Computed values

Task: estimate the rVV10 result for Si2TeS3 in Cm.
Answer: unit cell volume 332.4 Å³, number of atoms in the cell 12 and volume per atom 27.70 Å³

Task: estimate the N12 result for In5SrO8 in F-43m.
Answer: unit cell volume 815.7 Å³ and number of formula units Z 4

Task: estimate the GFN1-xTB (tight binding) result for Bi8Se3Te in P3m1 (remark: doubtful: it relaxed to a cell whose proportions differ from the given one's by over 8%).
Answer: unit cell volume 350.4 Å³, number of formula units Z 1 and volume per atom 29.20 Å³

Q: What does HSE give for LaSb2O4Br in P4/mmm?
A: The unit cell volume is 137.6 Å³, the number of formula units Z is 1 and the volume per atom is 17.20 Å³.

Task: estimate the GGA-PBEsol result for IrPtW2 in Amm2.
Answer: unit cell volume 239.2 Å³ and number of atoms in the cell 16

Q: What does GGA-PBEsol give for AlGaIn2P2As2 in Cm?
A: The unit cell volume is 384.6 Å³, the number of formula units Z is 2 and the volume per atom is 24.03 Å³.

Q: What does BLYP give for GaIrLaCa in Amm2?
A: The unit cell volume is 209.5 Å³, the number of atoms in the cell is 8 and the volume per atom is 26.18 Å³.

Task: estimate the PET-OMAD-S (machine-learned potential) result for Mo5Ta3 in Imm2.
Answer: unit cell volume (Z = 2) 257.4 Å³

Q: What does r2SCAN+D4 give for Ti4Sb7Se17 in P3?
A: The unit cell volume (28 atoms) is 740.0 Å³.

Q: What does PET-OMat-S (machine-learned potential) give for RuMo2Ti2 in I4/mmm?
A: The unit cell volume is 153.4 Å³, the number of formula units Z is 2 and the volume per atom is 15.34 Å³.

Q: What does DFT-LDA give for LaAs2O4Br in P4/mmm?
A: The unit cell volume is 118.2 Å³, the number of formula units Z is 1 and the volume per atom is 14.78 Å³.

Q: What does GGA-PBEsol give for Ba2TeH2 in I4/mmm?
A: The unit cell volume is 255.8 Å³ and the number of atoms in the cell is 10.

Task: estimate the GGA-PBEsol result for Pd11Zr9 in I4/m.
Answer: unit cell volume 716.8 Å³ and number of atoms in the cell 40

Q: What does DFT-LDA give for HfCl4 in P2/c?
A: The unit cell volume (Z = 2) is 232.3 Å³.

Task: estimate the MACE-MPA-0 (machine-learned potential) result for In2PSb in P3m1.
Answer: unit cell volume (4 atoms) 124.6 Å³ and volume per atom 31.15 Å³

Task: estimate the GGA-PBEsol result for V3CP in Cmcm.
Answer: unit cell volume 221.5 Å³ and number of formula units Z 4

Q: What does rev-vdW-DF2 give for ScGe2SbTe5 in P3m1?
A: The unit cell volume (9 atoms) is 262.4 Å³.

Task: estimate the r2SCAN+SOC result for Sn2CuAg in P4/mmm.
Answer: unit cell volume 80.31 Å³ and number of atoms in the cell 4

Q: What does GGA-PBEsol give for AcZn2PN4 in I-42m?
A: The unit cell volume is 196.4 Å³ and the number of formula units Z is 2.

Q: What does LDA+U give for AlCuCl4 in I-4?
A: The unit cell volume (Z = 2) is 261.8 Å³.

Task: estimate the GGA-PBEsol result for NbTaN2 in P-6m2.
Answer: unit cell volume 42.58 Å³ and number of formula units Z 1

Q: What does r²SCAN give for LaTlInYSe4 in P2/m?
A: The unit cell volume is 243.5 Å³ and the number of formula units Z is 1.

Task: estimate the DFT-LDA result for GaSeCl in P2_1/m.
Answer: unit cell volume 145.5 Å³ and number of atoms in the cell 6

Task: estimate the r²SCAN result for Li2ThN2 in P-3m1.
Answer: unit cell volume (Z = 1) 65.00 Å³ and volume per atom 13.00 Å³